Computed values

Crystal  Space group  Functional  Result
YOBr (yttrium oxide bromide)  R-3m  r2SCAN+rVV10  unit-cell volume (hexagonal axes) 373.5 Å³; number of atoms in the cell 18
NaAuF4 (sodium tetrafluoroaurate(III))  I4/mcm  r²SCAN  conventional cell volume 329.0 Å³; number of formula units Z 4
GaS  R-3m  vdW-DF-cx  cell volume (hexagonal axes, 12 atoms) 259.4 Å³; volume per atom 21.62 Å³
In4P3Sb  R3m  GFN1-xTB (tight binding)  conventional cell volume (hexagonal axes, 24 atoms) 677.7 Å³
ZnSnP2 (zinc tin diphosphide)  R3m  r²SCAN  cell volume V (hexagonal axes, 12 atoms) 271.7 Å³; volume per atom 22.64 Å³
LuSbI6  C2  PBEsol+D3(BJ)  unit-cell volume 574.0 Å³; number of formula units Z 2; volume per atom 35.88 Å³
RbLiF2  I-42d  r2SCAN+rVV10  volume of the unit cell (16 atoms) 237.6 Å³
MgCd2S3  Immm  r²SCAN  unit cell volume (12 atoms) 234.0 Å³
Zr3Mn3Ge2Si  P-62m  MACE-MPA-0 (machine-learned potential)  unit cell volume 145.5 Å³; number of atoms in the cell 9
FeO  C2/c  r2SCAN+U  conventional cell volume 84.16 Å³; number of formula units Z 4
Sb3SeS2  P1  rev-vdW-DF2  volume of the conventional unit cell (12 atoms) 327.1 Å³
BaCoZnAs2  Imma  r²SCAN  cell volume V 886.4 Å³; number of atoms in the cell 40
BiCuO2  P63/mmc  GGA-PBEsol  volume of the conventional unit cell 136.7 Å³; number of formula units Z 2
MgNi2Al  P4/mmm  GGA-PBEsol  unit cell volume (4 atoms) 50.82 Å³
TiC  P63/mmc  revTPSS  unit cell volume (4 atoms) 48.21 Å³
V3Mn4Co  P4/mmm  r²SCAN  unit cell volume (Z = 1) 101.8 Å³
FeMn  P4/mmm  PET-OMat-S (machine-learned potential)  cell volume V (2 atoms) 22.29 Å³; volume per atom 11.14 Å³
Cu3Al5  Pmm2  DFT-LDA  cell volume 108.9 Å³; number of formula units Z 1
NaBaAlH6  F-43m  PET-OMAD-S+D3(BJ) (machine-learned potential)  volume of the unit cell 418.8 Å³; number of atoms in the cell 36; volume per atom 11.63 Å³
As2STe2  R-3m  rev-vdW-DF2  unit cell volume (hexagonal axes) 384.2 Å³; number of formula units Z 3
KVBr3  P63/mmc  r²SCAN  cell volume (10 atoms) 295.6 Å³
Zr5B6  Cmmm  r²SCAN  cell volume 278.3 Å³; number of atoms in the cell 22
Na2CdSnS4  C2  BLYP  unit cell volume (Z = 2) 464.6 Å³
Ba3CaGeN4  C2  r²SCAN  cell volume (Z = 4) 718.6 Å³